Computed values

Task: estimate the GW (G0W0 from r2SCAN) result for inverse spinel MgGa2O4 (space group Imma).
Answer: calculated VBM–CBM gap 5.47 eV

Task: estimate the r²SCAN result for BeCu<sub>2</sub>SiS<sub>4</sub> (space group No. 121).
Answer: single-axis r.m.s. amplitude of vibration of Cu at 0 K 5.0 pm and single-axis r.m.s. amplitude of vibration of Cu at 300 K 10.9 pm

Task: estimate the r2SCAN0 result for L21 SnTiRu<sub>2</sub>.
Answer: atomic volume 14.9 Å³ per atom

Task: estimate the r²SCAN result for HfAl<sub>2</sub>BeN<sub>4</sub> (space group No. 7).
Answer: shear modulus 85 GPa and E 220 GPa